a thermal average over PBEsol's bands (fitted to HSE06's, with spin-orbit coupling) run on Ag2Rb2SnTe4 in #42 finished: electron conductivity effective mass (HSE06) = 0.431 m0, hole conductivity effective mass (HSE06 bands) = 0.664 m0
a thermal average over PBEsol's bands (fitted to HSE06's, with spin-orbit coupling) run on alpha-OPb in #129 finished: electron conductivity effective mass (HSE06) = 0.386 m0, hole conductivity effective mass (HSE06 bands) = 1.905 m0